Simulation summary

- ZrTiSb2 (space group R-3m): PET-OMat-S (machine-learned potential) unit-cell volume (hexagonal axes) 281.9 Å³, number of atoms in the cell 12
- Ag2CdGeSe2Te2 (space group No. 42): MACE-MPA-0 (machine-learned potential) conventional cell volume (32 atoms) 971.6 Å³, volume per atom 30.36 Å³
- SnMoSSe3 (space group No. 156): PBE+D3(BJ) unit cell volume (6 atoms) 128.7 Å³, volume per atom 21.46 Å³
- C6H2F4 (space group P21/c): PET-MAD-S 1.6+D3(BJ) (machine-learned potential) unit-cell volume (Z = 2) 264.7 Å³
- Ti3MoN2 (space group No. 74): r2SCAN meta-GGA unit cell volume (24 atoms) 293.2 Å³, volume per atom 12.22 Å³
- cubic perovskite SrTiO3: DFT (PBE) unit-cell volume 61.32 Å³, number of formula units Z 1
- WMoO4 (space group No. 65): RPBE volume of the conventional unit cell (12 atoms) 137.1 Å³
- LaFeAl4 (space group No. 51): r2SCAN meta-GGA volume of the conventional unit cell 219.2 Å³, number of atoms in the cell 12